DFT results

crystal & symmetry & case & functional & remark & result & expt. \\
\hline
SrCu2GeS4 & P3221 & - & r2SCAN meta-GGA & - & static relative permittivity 10.9 & - \\
tetragonal La$_{4}$Ag$_{3}$Sn & #139 & - & r2SCAN meta-GGA & - & magnetic moment per atom 0.10 μ_B/atom & - \\
full-Heusler Rh$_{2}$MnGe & - & - & PBE+D3 & - & local spin moment on Rh 0.00 μ_B; local spin moment on Mn 3.48 μ_B & - \\
tetragonal Mg$_{4}$Hg$_{3}$O$_{7}$ & #139 & - & DFT (PBEsol) & - & enthalpy of formation -1.61 eV per atom & - \\
TlTaS3 & Pnma & N on S's site, site 4c at 0.48 0.25 0.1 & r2SCAN with HSE06 band edges & further charges may be stable & (0/-) defect level above the top of the valence band 0.06 eV; (0/-) defect level below the bottom of the conduction band 1.03 eV & - \\
InGaAs2 & I-42d & at 300 K & r2SCAN+rVV10 & - & lattice thermal conductivity 17 W/mK; isotopically pure lattice thermal conductivity 17 W/mK; κ$_{L}$ at 100 nm grain size 6.1 W/mK; lattice contribution to the thermal diffusivity 11 mm²/s; C$_{V}$ 1.55 MJ/(m³ K); anharmonic phonon line width in % of frequency (heat-capacity-weighted average) 0.79 & In0.5Ga0.5As (alloy, F-43m): thermal conductivity = 0.05 W/(cm K) (polycrystal, lattice part, minimum of the alloy series) \\
tetragonal MgSc$_{3}$Ir$_{2}$ & #123 & - & AM05 & - & V/N 19.0 Å^3/atom & - \\
RbNpVO6 & C2 & - & r2SCAN meta-GGA & - & V/N 18.8 Å^3/atom & - \\
orthorhombic BrCl & #63 & -1% biaxial strain parallel to (100) & HSE06+BSE & - & E$_{b}$^exc of the direct-exciton ground state 1.629 eV; energy of the first bright exciton 2.712 eV & - \\
cubic CrGe & #198 & - & r2SCAN+SOC & - & magnetocrystalline anisotropy coefficient 0.51 MJ/m³; magnetocrystalline anisotropy energy 0.093 meV per magnetic atom & - \\
monoclinic La$_{2}$Cu$_{2}$O$_{5}$ & #12 & - & r2SCAN meta-GGA & - & n-type DOS effective mass 14 m0; effective conduction band density of states (300 K) 1.3e+21 cm⁻³; energy offset of the next same-spin conduction band 0.54 eV; effective mass of holes 1.2 m0; effective hole mass for density of states calculations 6.5 m0; 300 K effective density of valence-band states N$_{V}$ 4.1e+20 cm⁻³ & - \\
NbSeSBr2 & P-1 & - & r2SCAN+rVV10 & - & V$_{zz}$(Nb) 7.85 ×10²¹ V/m²; EFG asymmetry parameter η at the Nb site 0.17; magnitude of C$_{Q}$(Nb) 60.7 MHz; Nb NQR frequency ν$_{NQR}$ (highest line) 10.1 MHz; V$_{zz}$(Se) 42.5 ×10²¹ V/m²; EFG asymmetry parameter η at the Se site 0.26 & - \\